When Na2B29 (space group Imm2) is calculated with DFT-r2SCAN (remark: metallic, and in good metals electrons carry most of the heat), the K/μ is 1.26, the v_l is 12.1 km/s, the shear wave velocity is 7.52 km/s, the mean sound velocity v_m is 8.29 km/s, the Debye temperature θ_D is 1232 K and the minimum lattice thermal conductivity κ_min is 3.8 W/m-K.
We ran DFT-r2SCAN on a (11-20)-oriented surface of SnGe4Se2Te3 (space group R3m) (8.3 Å thick film) and found that its calculated E_g is 0.76 eV.
We ran Boltzmann equation in PET-MAD, on a structure that the potential relaxed and DFT didn't on TaBO4 (space group I4_1/amd) (temperature: 300) and found that its average κ_L at 300 K (MLIP, BTE) is 40.41 W/m-K, its highest principal lattice thermal conductivity at 300 K from the Peierls–Boltzmann equation with a machine-learned force field is 46.46 W/m-K, its lattice thermal conductivity along the least conductive direction at 300 K (BTE, machine-learned potential) is 37.39 W/m-K, its ratio of κ_L along the most conductive direction to that along the least conductive at 300 K (Boltzmann transport, ML interatomic potential) is 1.24, its mean phonon thermal conductivity κ_ph at 300 K for isotopically pure material (Boltzmann transport, machine-learned force field) is 40.56 W/m-K and its average phonon linewidth-to-frequency ratio at 300 K from the Boltzmann transport equation with a machine-learned interatomic potential is 0.70 %.
We ran r2SCAN+rVV10 on LaY3Sb4 (space group Cmmm) and found that its reflectivity at 450 nm is 38 %, its reflectivity at 550 nm is 38 %, its reflectivity at 633 nm is 38 % and its reflectivity at 650 nm is 38 %.
We ran r2SCAN+rVV10 on RbCrP2Se7 (space group C2) and found that its occupied Se 4p band center relative to the valence band maximum is -2.38 eV.
When Sr2MgSb2 (space group Cmc2_1) is calculated with HSE06+SOC, the S_undoped(600 K) is -346 uV/K and the S_undoped(900 K) is -260 uV/K.
We ran DFT-PBEsol on BaPd2Zn2 (space group Fmmm) (remark: doubtful: the k-mesh, or the interpolation on it, may be too coarse) and found that its cell parameter a is 6.116 angstrom and its lattice parameter b is 6.158 angstrom.
We ran DFT (LDA) on K2Cd2OSe2 (space group C2/m) (+3% biaxial strain in the (010) plane) and found that its calculated lowest direct bandgap is 1.029 eV.
When PdPt6B3 (space group P1) is calculated with DFT-r2SCAN, the real part of the dielectric function at 633 nm is -1.1 and the imaginary dielectric function ε_2(633 nm) is 22.
We ran DFT-r2SCAN on Zr2Rh3Cu (space group P-3m1) and found that its reflectivity at 450 nm is 48 %, its reflectivity at 550 nm is 51 %, its reflectivity at 633 nm is 51 % and its reflectivity at 650 nm is 51 %.
We ran rev-vdW-DF2 on InB3N2As2 (space group P-6m2) and found that its ρ_calc is 3.844 g/cc, its ⟨d_NN⟩ is 2.146 angstrom, its cell parameter a is 3.709 angstrom, its cell length c is 11.79 angstrom and its average of the 5 shortest interatomic distances from the In site is 2.328 angstrom.
When N incorporated on the O sublattice in 3R-AgRhO2 is calculated with r2SCAN with HSE06 band edges (remark: further charges may be stable), the number of unpaired electrons (q = 0) is 1 and the number of unpaired electrons (q = -1) is 0.00.